## trigonal FeGeSbO6 (P-31c)
r²SCAN+U results
splitting between the top valence band and the next same-spin band: 0.02 eV